[DFT-PBEsol] Br1 O6 Pd1 Rb1 in No. 149, constrained to the CsPdO6Br lattice: total (electronic + ionic) dielectric constant = 10
[DFT-PBEsol] Ga1 Na1 Se2 in No. 140: total (electronic + ionic) dielectric constant = 14
[DFT-PBEsol] Cl6 Cs2 Li1 Sc1 in No. 164, constrained to the Cs2LiAlCl6 lattice: total (electronic + ionic) dielectric constant = 8
[DFT-r2SCAN] Ga2 P4 Sr3 in No. 15: total (electronic + ionic) dielectric constant = 16
[r²SCAN+U and HSE06] CuFe2(P2O7)2 in P21/c: total (electronic + ionic) dielectric constant = 7
[DFT-PBEsol] Ca1 S2 in No. 140: total (electronic + ionic) dielectric constant = 11
[DFT-r2SCAN] γ-CaP2O6 in No. 9: total (electronic + ionic) dielectric constant = 6
[DFT-r2SCAN] chalcopyrite ZnSnN2: total (electronic + ionic) dielectric constant = 13
[DFT-r2SCAN] La6Ge2RuS14 in P3: total (electronic + ionic) dielectric constant = 16
[DFT-PBEsol] KIrS2 in R3m (remark: doubtful): total (electronic + ionic) dielectric constant = 11
[DFT-PBEsol] pyrite-type SiN2, +0.5% axial strain in the [110] direction: total (electronic + ionic) dielectric constant = 11
[DFT-PBEsol] In2 O3 in No. 12 (remark: doubtful): total (electronic + ionic) dielectric constant = 23
[r²SCAN and r²SCAN+rVV10] Cd1 Hg1 S2 in No. 115: total (electronic + ionic) dielectric constant = 15
[r²SCAN+D4] Si2CN4 in Aea2, +0.5% biaxial strain in the (001) plane: total (electronic + ionic) dielectric constant = 6
[DFT-r2SCAN] Ga1 H4 K1 in No. 62: total (electronic + ionic) dielectric constant = 7
[DFT-r2SCAN] Ag1 K2 Sb1 in No. 63: total (electronic + ionic) dielectric constant = 11
[DFT-r2SCAN] Cu3 S3 Sc1 in No. 148: total (electronic + ionic) dielectric constant = 20
[r²SCAN and r²SCAN+rVV10] vacancy-ordered double perovskite Rb2PdCl6: total (electronic + ionic) dielectric constant = 6
[DFT-r2SCAN] C2 Si1 Ti1 in No. 160, +1% equibiaxial strain in (0001): total (electronic + ionic) dielectric constant = 18
[DFT-r2SCAN] F5 Y1 Zn1 in No. 15: total (electronic + ionic) dielectric constant = 8
[r²SCAN, with HSE06's ε∞] CaFe2O4-type BaGd2O4: total (electronic + ionic) dielectric constant = 20
[DFT-PBE] orthorhombic CuGeO3 in No. 51: total (electronic + ionic) dielectric constant = 8
[DFT-PBEsol] Al4 As1 P1 Sb2 in No. 38 (remark: doubtful): total (electronic + ionic) dielectric constant = 13
[r²SCAN+U and HSE06] Fe1 O6 Sb1 Zr1 in No. 149: total (electronic + ionic) dielectric constant = 22
[DFT-PBEsol] Mg2 S3 Se1 Zn2 in No. 5: total (electronic + ionic) dielectric constant = 8